Computed values

[MACE-MPA-0 (machine-learned potential)] Y2NiCoO6 [P-6m2, No. 187] (remark: not the ground state): cell volume = 127.5 Å³, number of atoms in the cell = 10
[MACE-MPA-0 (machine-learned potential)] InGa2N3 [C2221, No. 20]: cell volume = 311.3 Å³, number of atoms in the cell = 24
[PET-MAD-S 1.6 (machine-learned potential)] GeSi2C2Sn [Imm2]: cell volume = 179.0 Å³, number of formula units Z = 2
[MACE-MPA-0 (machine-learned potential)] SiSn [P3m1, No. 156]: cell volume = 164.6 Å³, number of formula units Z = 3
[r2SCAN] CaTcRuGe2 [I-4m2, No. 119]: cell volume (10 atoms) = 182.7 Å³
[PBEsol] W5Ir4Ni [P4/mmm]: cell volume = 143.8 Å³, number of atoms in the cell = 10
[r2SCAN] KAlGeO4 [P63]: cell volume (14 atoms) = 214.5 Å³
[r2SCAN] Mo3RuB3 [Cmcm, No. 63]: cell volume = 305.2 Å³, number of atoms in the cell = 28
[PBEsol] Ta3NiGe2Si2 [Pmm2]: cell volume = 122.1 Å³, number of formula units Z = 1
[PW91] Cs2SnBr6 [Fm-3m, No. 225]: cell volume = 1415 Å³, number of atoms in the cell = 36
[r2SCAN+U+rVV10] RbCaTiCl6 [C2/c, No. 15]: cell volume = 1101 Å³, number of atoms in the cell = 36
[LAK] CsCl-type PdIn: cell volume (Z = 1) = 37.53 Å³, volume per atom = 18.77 Å³
[PBEsol] CrFe2Ni5 [I4/mmm, No. 139] (remark: doubtful): cell volume (Z = 2) = 171.9 Å³, volume per atom = 10.74 Å³
[rev-vdW-DF2] TbAgTe2 [P-421m, No. 113]: cell volume (8 atoms) = 233.0 Å³
[r2SCAN] Ti2Zn3Sn [Amm2, No. 38]: cell volume (12 atoms) = 193.9 Å³
[MACE-MPA-0 (machine-learned potential)] NbCoCuIn [F-43m, No. 216]: cell volume (16 atoms) = 240.6 Å³
[LDA] Cu2CdSnSe3S [Cm]: cell volume = 369.0 Å³, number of formula units Z = 2
[r2SCAN] Rb2K2Zn2SnSi [Amm2, No. 38]: cell volume = 559.7 Å³, number of atoms in the cell = 16
[r2SCAN+rVV10] K2HgBr4 [P21/m, No. 11]: cell volume (Z = 2) = 474.2 Å³, volume per atom = 33.87 Å³
[PBE+D3(BJ)] 2H-TaS2: cell volume = 113.5 Å³, number of atoms in the cell = 6
[r2SCAN+D3(BJ)] Pt2SeS3 [P-3m1]: cell volume = 231.0 Å³, number of formula units Z = 2, volume per atom = 19.25 Å³
[r2SCAN] SnTa2MoS6 [P6322, No. 182]: cell volume = 414.4 Å³, number of formula units Z = 2
[r2SCAN] PrThB4C4 [P4/m, No. 83]: cell volume = 112.1 Å³, number of formula units Z = 1
[MACE-MPA-0 (machine-learned potential)] In4Al2B2Sb3As5 [Amm2, No. 38]: cell volume (Z = 2) = 825.2 Å³